We ran HSE06 with spin–orbit coupling on p-type transport in cubic perovskite rubidium cadmium fluoride and found that its (PF/τ)_max (300 K) is 35 ×10¹⁰ W/(m K² s), its (PF/τ)_max (600 K) is 64 ×10¹⁰ W/(m K² s) and its (PF/τ)_max (900 K) is 89 ×10¹⁰ W/(m K² s).
When a substitutionally disordered alloy of Y0.125Sc0.875AlO3 (space group Pnma) is calculated with r²SCAN, the ΔHf is -3.57 eV per atom.
When BaNiP2O7 (space group P-1) is calculated with HSE06, the calculated energy band gap is 5.13 eV.
We ran r2SCAN+U on Sr2MnNbO6 (space group I4/m) and found that its hole effective mass in the ab plane is 0.51 m₀.